Formula, Space group, System, Theory, Remark, Result
Hg5CdS6, P31m, -, HSE06, -, theoretical band gap 0.71 eV
InPdSc, #189, -, r2SCAN, "metallic, and in good metals electrons carry most of the heat", Pugh's ductility index (B/G) 3.03; longitudinal acoustic velocity 4.47 km s⁻¹; shear wave velocity 2.14 km s⁻¹; mean acoustic wave velocity 2.40 km s⁻¹; Debye temperature θD 267 K; theoretical minimum κL 0.67 W/(m·K)
InAuPd2, #123, -, PBEsol, -, lowest optical-branch frequency at the BZ center (negative for an imaginary mode) 101.2 1/cm
Zn2CuY3, #123, -, PBEsol, -, incompressibility 70 GPa
ScY3K4O8, #166, -, r2SCAN, -, energy offset between the first and second valence bands 0.00 eV
Fe2Y4Cd3, #10, -, r2SCAN, -, calculated density 6.343 g/cm3; mean nearest-neighbour distance 2.774 Å; lattice parameter a 7.456 Å; b lattice parameter 3.687 Å; unit-cell parameter c 8.072 Å; interaxial angle β in the conventional cell 108.3 °
ZnHg2MgSe4, #160, lattice fixed to that of MgHg2ZnS4, PBEsol, without LO-TO splitting, highest Γ-point phonon frequency 354 1/cm
"amorphous SiO2/largely crystalline HfO2 stack with an Ce–Tc oxide layer, 75% Ce and 25% Tc", -, -, r2SCAN, a learned potential made the glass, threshold voltage shift -0.520 V; additional thickness 3.719 Å; energy per cation relative to the crystalline oxide 0.527 eV
SrLa4Al4TiO15, Pmma, (001) surface, r2SCAN, -, E_surf 1.36 J m-2
SmRbS2, #166, electron carriers, HSE06, -, thermopower S with 1e+18 carriers/cm³ at 900 K -675 μV K⁻¹; thermopower S with 1e+19 carriers/cm³ at 900 K -477 μV K⁻¹; thermopower S with 1e+20 carriers/cm³ at 900 K -282 μV K⁻¹; thermopower S with 1e+21 carriers/cm³ at 900 K -114 μV K⁻¹
GeS2, #122, ε_biax = +3% in the (001) plane, r2SCAN, -, lowest optical-branch frequency at the BZ center (negative for an imaginary mode) 99.32 1/cm
Au6AgCa2, #164, -, r2SCAN, -, absorption cross section per unit volume of a small sphere in water from 400 to 700 nm 29 μm²/μm³; absorption cross section per unit volume of a small sphere in water from 700 to 1350 nm 4.0 μm²/μm³
Ni4Ag3CaO12, #204, -, HSE06, -, theoretical bandgap Eg for a single spin orientation 2.61 eV
InAgTeS4, #74, -, r2SCAN, -, energy above the convex hull 35 meV atom⁻¹; E_coh per atom 3.06 eV atom⁻¹; calculated density 4.79 g/cm3; ΔEf with SOC -0.287 eV atom⁻¹
BeCaSi2O6, #15, -, r2SCAN + spin-orbit coupling, -, VB spin splitting 0.00 meV; k-linear spin-splitting coefficient of the valence band 0.00 eV Å; conduction band spin-splitting energy 0.00 meV; CB spin-splitting coefficient α 0.00 eV Å
LuOI, #129, -, r2SCAN+rVV10, -, one-dimensional rms displacement of Lu atoms at 298 K 0.081 Å; one-dimensional rms displacement of O atoms at 298 K 0.084 Å; one-dimensional rms displacement of I atoms at 298 K 0.120 Å